DFT results

| Crystal | Symmetry | System | Functional | Remark | Density of states within about 0.2 eV of the Fermi level [states/eV per atom] |
|---|---|---|---|---|---|
| RhIn2 | I4/mcm | - | HSE06 | doubtful | 0.410 |
| Ag3Cu | P4/mmm | (110) surface, 6.0 Å slab | PBEsol | doubtful | 0.393 |